Simulation summary

Q: What does DFT-LDA give for trigonal PtS2 [P-3m1] (under biaxial strain of -1% in the (0001) plane)?
A: The lowest Γ-point phonon frequency excluding acoustic modes (imaginary reported as negative) is 299.5 cm^-1.

Q: What does GGA-PBEsol give for hexagonal PdCu2Sn [P-6m2]?
A: The lowest Γ-point phonon frequency excluding acoustic modes (imaginary reported as negative) is 82.50 cm^-1.

Task: estimate the GGA-PBEsol result for hexagonal TiP2 [P6/mmm].
Answer: lowest Γ-point phonon frequency excluding acoustic modes (imaginary reported as negative) -53.43 cm^-1

Task: estimate the GGA-PBEsol result for tetragonal Hf2VTiN4 [I4/mmm] (remark: not the ground state).
Answer: lowest Γ-point phonon frequency excluding acoustic modes (imaginary reported as negative) 130.8 cm^-1

Task: estimate the GGA-PBEsol result for hexagonal Au2AgSn [P-6m2].
Answer: lowest Γ-point phonon frequency excluding acoustic modes (imaginary reported as negative) 77.61 cm^-1

Q: What does GGA-PBEsol give for TiCoAg2 [P4mm]?
A: The lowest Γ-point phonon frequency excluding acoustic modes (imaginary reported as negative) is 104.1 cm^-1, the basal-plane ρ_e-ph at 300 K is 37.51 uOhm cm, the c-axis ρ_e-ph at 300 K is 42.95 uOhm cm, the total EPC strength λ is 0.660 and the conduction-electron mean free path at 300 K is 4.474 nm.

Q: What does Tersoff (force field) give for monoclinic ordered Ge0.125Si0.875 [Pm] (ε_[001] = +2.4%, uniaxial)?
A: The lowest Γ-point phonon frequency excluding acoustic modes (imaginary reported as negative) is 136.4 cm^-1.

Q: What does PET-OMAD-S (machine-learned potential) give for tetragonal GeSc2Se2Te2 [I-4m2]?
A: The lowest Γ-point phonon frequency excluding acoustic modes (imaginary reported as negative) is -44.97 cm^-1.

Task: estimate the GGA-PBEsol result for D022 TaAl3 (under biaxial strain of -3.6% in the (110) plane).
Answer: lowest Γ-point phonon frequency excluding acoustic modes (imaginary reported as negative) 179.7 cm^-1

Task: estimate the SCC-DFTB (tight binding) result for hcp Ag (under an applied pressure of 1.5 GPa).
Answer: lowest Γ-point phonon frequency excluding acoustic modes (imaginary reported as negative) 39.21 cm^-1

Q: What does MACE-MPA-0 (machine-learned potential) give for monoclinic ordered Mg0.2Zn0.8O [Cm]?
A: The lowest Γ-point phonon frequency excluding acoustic modes (imaginary reported as negative) is 102.0 cm^-1.

Task: estimate the r²SCAN result for trigonal TiMoGe [P3m1].
Answer: lowest Γ-point phonon frequency excluding acoustic modes (imaginary reported as negative) 138.3 cm^-1